Computed values

Within hybrid DFT (HSE06), orthorhombic Sc3TaO7 (space group Cmcm) is found to have a computed minimum direct band gap of 4.73 eV, a computed band gap in the presence of spin-orbit coupling of 4.71 eV and a computed lowest direct energy gap with spin–orbit effects of 4.71 eV.
SnNb2O6 (space group C2/c) was studied in optB88-vdW, where its computed minimum direct band gap equals 1.99 eV.
orthorhombic Rb2NiPt2S4 (space group Fmmm) was studied in hybrid DFT (HSE06), where its computed minimum direct band gap equals 2.12 eV, its computed band gap in the presence of spin-orbit coupling equals 2.00 eV and its computed lowest direct energy gap with spin–orbit effects equals 2.07 eV.
Within hybrid DFT (HSE06), Cs2HgCoCl6 (space group Fm-3m) is found to have a computed minimum direct band gap of 1.90 eV and a computed band gap in the presence of spin-orbit coupling of 1.88 eV.
CsSrVS4 (space group P21/m) was studied in hybrid DFT (HSE06), where its computed minimum direct band gap equals 2.55 eV and its computed band gap in the presence of spin-orbit coupling equals 2.43 eV.
Within hybrid DFT (HSE06), monoclinic CsCd3Br7 (space group C2/m) is found to have a computed minimum direct band gap of 3.03 eV and a computed band gap in the presence of spin-orbit coupling of 2.99 eV.
Within hybrid DFT (HSE06), triclinic Lu2Zr3O9 (space group P-1) is found to have a computed minimum direct band gap of 5.28 eV and a computed band gap in the presence of spin-orbit coupling of 5.24 eV.
Mg2NbN3 (space group C2/m) was studied in hybrid DFT (HSE06), where its computed minimum direct band gap equals 2.17 eV.